Calculated properties

Crystal; Space group; Method; Result
Fe2PtNi5; Pmm2, No. 25; EAM (force field); "cell volume V 180.8 Å³; number of formula units Z 2; volume per atom 11.30 Å³"
CuCdSi3As5; P1, No. 1; HSE06; "cell volume V (Z = 1) 219.2 Å³; volume per atom 21.92 Å³"
Ca2HgZnS4; I-42m, No. 121; r2SCAN; "cell volume V 423.8 Å³; number of formula units Z 2"
orthorhombic CaPbO3; -; r²SCAN+rVV10; cell volume V (20 atoms) 270.7 Å³
Sr3SnSe4; I-43m, No. 217; r2SCAN; "cell volume V 1933 Å³; number of formula units Z 8; volume per atom 30.20 Å³"
V8Ga4BC3; R3m, No. 160; r2SCAN; "cell volume V (hexagonal axes) 571.3 Å³; number of formula units Z 3; volume per atom 11.90 Å³"
K2AgMnBr6; P21/c; r²SCAN+U+rVV10; "cell volume V 572.0 Å³; number of atoms in the cell 20; volume per atom 28.60 Å³"
AuGa; Pm-3m; r2SCAN; cell volume V (Z = 1) 34.92 Å³
CoRh4Al5; P4/m; r2SCAN; "cell volume V 128.4 Å³; number of atoms in the cell 10"
CsIBr6; R-3m, No. 166; SevenNet-l3i5 (machine-learned potential); "cell volume V (hexagonal axes) 1049 Å³; number of formula units Z 3"
Ag5SnSe6; C2/m, No. 12; PET-OMat-S (machine-learned potential); "cell volume V 534.3 Å³; number of atoms in the cell 24"
NbRuNiAl; F-43m, No. 216; PET-OMat-S (machine-learned potential); "cell volume V 229.6 Å³; number of formula units Z 4"